First-principles data

With SCAN, we obtain for Cd<sub>3</sub>HgZn<sub>2</sub>Te<sub>6</sub> [P3m1, No. 156] (under an applied pressure of 3 GPa) a hole effective mass (harmonic mean over directions) of 0.164 mₑ.

With r2SCAN, we obtain for CaRhBi [P-62m, No. 189] a density ρ of 8.58 g/cc, a ΔE vs. competing phases of 31 meV per atom, an E<sub>coh</sub> of 3.89 eV per atom and a DOS at E<sub>F</sub> of 0.47 per eV per atom.

With r²SCAN+rVV10, we obtain for SrIrN [P4/mmm, No. 123] a net magnetization of 0.00 Bohr magnetons per atom.

With r²SCAN+U, we obtain for Li2MnVO4 [Pc] a density ρ of 3.37 g/cc.